Compound, Symmetry, Functional, Result
Ta2V3C2N3, P-6m2, vdW-DF-cx, volume of the conventional unit cell 96.83 Å³; number of formula units Z 1
hafnium carbide Hf₂C, "Pnma, no. 62", r²SCAN, volume of the conventional unit cell 196.0 Å³; number of formula units Z 4
LiZrNiIn, P-43m, r²SCAN, volume of the conventional unit cell (16 atoms) 266.6 Å³; volume per atom 16.67 Å³
CsRbGe₂Br₆, "Pm, no. 6", GGA-PBEsol, volume of the conventional unit cell 354.7 Å³; number of formula units Z 1